DFT results

* CeRu3Si2 (space group P6/mmm): r²SCAN shear modulus of elasticity 68.1 GPa, Young's modulus (Y) 182 GPa, Poisson's ratio ν 0.33, calculated density 8.51 g/cm³, bulk modulus of elasticity 177 GPa, universal anisotropy factor AU 6.8
* orthorhombic Cd1 Li2 O4 Si1 (space group Pmn21), mobile holes (h⁺): HSE06 + SOC Seebeck coefficient at 900 K and a carrier concentration of 1e+18 cm⁻³ 842 μV/K, Seebeck coefficient at 900 K and a carrier concentration of 1e+19 cm⁻³ 644 μV/K, Seebeck coefficient at 900 K and a carrier concentration of 1e+20 cm⁻³ 446 μV/K, Seebeck coefficient at 900 K and a carrier concentration of 1e+21 cm⁻³ 248 μV/K
* tetragonal hafnium vanadium nitride Hf4VN4(100) surface (space group I4/m), 6.9 Å thick film: r²SCAN E_surf 2.09 J/m^2
* 2H-CuInO2, evaluated at temperature T = 300 K: r²SCAN κL along a in a single 100 nm grain 11 W/mK, lattice thermal conductivity κL of an individual 100 nm crystallite along the b axis 11 W/mK, κL along c in a single 100 nm grain 18 W/mK
* WSi2N4 on WTe2: HSE06 with r2SCAN's spin-orbit shift calculated band gap of WTe2 1.14 eV, calculated band gap of WSi2N4 2.73 eV
* cubic As4 Ge1 Na8 (space group Fd-3m), substitutional carbon on the arsenic site (C(As)): r2SCAN with HSE06 band edges (remark: further charges may be stable) N_unpaired (q = +2) 1, N_unpaired (q = 0) 1
* NbV3Pd12 (space group P4/mmm): r²SCAN density of states at the Fermi level 0.44 per eV per atom
* tetragonal intermetallic BaAl2Sn2 (space group P4/nmm): r²SCAN calculated electronic band gap 0.00 eV
* hexagonal S1 Se1 W1 (space group P-6m2): r2SCAN and r2SCAN+rVV10 highest polar LO phonon frequency 429 cm^-1
* TlTaO4 (space group P2/c): r²SCAN hull distance 0.0 meV per atom, atomization energy per atom 5.72 eV per atom, calculated density 9.69 g/cm³, SOC-corrected formation energy -2.135 eV per atom
* B1 DyAs: r2SCAN+rVV10 lattice parameter a 5.778 Å [experiment: a = 5.79 Å (NaCl type, 298 K)]
* Ca2Mg2CuP3 (space group P63/mmc): r2SCAN + SOC (remark: The undoped crystal's own electrons and holes change the coefficient by 10 μV/K or more up to 10¹⁹ per cm³ at 900 K, and the second set's often at heavier doping and lower temperature too. Those values hang on the gap, and on giving electrons and holes the same relaxation time. r2SCAN usually makes a gap too narrow. HSE06 gives these bands a gap of 1.15 eV) intrinsic Saa(600 K) 38 μV/K, intrinsic Saa(900 K) 44 μV/K